First-principles data

| Formula | Symmetry | System | Theory | Remark | Result | observed |
|---|---|---|---|---|---|---|
| Ir2Ga3 | P-3m1 | - | PBEsol | - | single-crystal elastic constant C33 322.5 GPa; single-crystal elastic constant C44 44.23 GPa; VRH Poisson's ratio 0.360; polycrystalline longitudinal elastic wave velocity v<sub>l</sub> 4.555 km/s; polycrystalline shear wave velocity 2.133 km/s; θ<sub>D</sub> from elastic constants 285.9 K | - |
| monoclinic NaGdCoWO<sub>6</sub> | P2<sub>1</sub> | - | r2SCAN+U and HSE06 | - | maximum polar-mode LO frequency ω<sub>LO</sub> 886 1/cm | - |
| Pr3Sb5O12 | I-43m | - | r2SCAN | signs depend on the cell's orientation | piezoelectric polarisation per unit strain, e<sub>14</sub> 0.26 C m⁻² | - |
| Ti6Si2BC | C2/m | +2% biaxial strain in the (001) plane | PBEsol | - | cell volume per atom 13.9 Å³/atom | - |
| orthorhombic V<sub>2</sub>FeGe | Ama2 | - | r2SCAN | - | calculated E<sub>gap</sub> 0.00 eV | - |
| tetragonal ZrNiRh<sub>2</sub> | P4/mmm | - | r2SCAN | - | 4d-projected electron count per Zr site in the occupied bands 3.0; E<sub>F</sub>-referenced center of mass of the occupied Zr 4d partial DOS -2.89 eV; 3d-projected electron count per Ni site in the occupied bands 8.7; E<sub>F</sub>-referenced center of mass of the occupied Ni 3d partial DOS -1.75 eV; 4d-projected electron count per Rh site in the occupied bands 8.3; E<sub>F</sub>-referenced center of mass of the occupied Rh 4d partial DOS -2.57 eV | - |
| rhombohedral MnTi<sub>2</sub>GeO<sub>6</sub> | R3 | - | r2SCAN+U | - | magnetization M 0.00 Bohr magnetons per atom | - |
| trigonal VTaCSe<sub>2</sub> | P3m1 | (11-20) plane strained biaxially by +0.75% | HSE06+D3(BJ) | - | lowest zone-center optical phonon frequency (negative if imaginary) 115.3 1/cm | - |
| monoclinic Ca<sub>3</sub>TeO<sub>6</sub> | P2<sub>1</sub>/c | V<sub>O</sub>, Wyckoff position 4e at (0.17, 0.18, 0.45) | r2SCAN with HSE06 band edges | further charges may be stable | zero-phonon line (ZPL) for electron capture at q = +2 2.96 eV; Franck-Condon shift d<sub>FC</sub> for capture of an electron by a center of charge +2 2.16 eV; avg. phonon energy (e⁻ capture at q = +2) 45 meV; lower-bound estimate of the Huang–Rhys parameter S for electron trapping in charge state +2 47.8; classical electron capture barrier ΔE<sub>b</sub> (initial charge +2) 0.07 eV | - |
| La3Cu2 | I4/mmm | - | r2SCAN | - | magnetic polarization J 0.057 T; spin polarisation at the Fermi level 4 % | - |
| triclinic La<sub>2</sub>Ti<sub>3</sub>O<sub>9</sub> | P-1 | - | r2SCAN | - | static dielectric constant ε<sub>0</sub> 27.3 | La0.6667TiO3 (alloy, perovskite): static permittivity = 130 (ceramic, at 1 MHz, approximate value) |
| rhombohedral Ti<sub>4</sub>Cr<sub>9</sub> | R-3m | - | r2SCAN | - | Fermi-level density of states 0.59 per eV per atom | - |